Simulation summary

Q: What does hybrid DFT (HSE06) give for Cl4Cs2F2Ge [I4/mmm]?
A: The unit cell volume (Z = 2) is 531.8 Å³.

Task: estimate the DFT (LDA) result for SnPbSe2 [P4/mmm].
Answer: unit cell volume (4 atoms) 105.1 Å³

Q: What does DFT-PBEsol give for GeHf3N [Cmcm]?
A: The unit cell volume is 316.4 Å³ and the number of formula units Z is 4.

Q: What does rVV10 give for AsF6O2P [P-1]?
A: The unit cell volume is 263.3 Å³ and the number of formula units Z is 2.

Q: What does MACE-MPA-0 (machine-learned potential) give for ScB2 (scandium diboride) [Cmmm]?
A: The unit cell volume is 60.15 Å³, the number of formula units Z is 2 and the volume per atom is 10.03 Å³.

Task: estimate the DFT (r2SCAN) result for Ba2IrRhSn4 [Amm2].
Answer: unit cell volume (Z = 2) 429.4 Å³ and volume per atom 26.84 Å³

Q: What does DFT (r2SCAN) give for Y4NiSn8 [Pmm2]?
A: The unit cell volume is 325.1 Å³ and the number of atoms in the cell is 13.

Task: estimate the PBE+D3(BJ) result for SSb2SeTe [R3m].
Answer: unit cell volume (hexagonal axes, 15 atoms) 403.9 Å³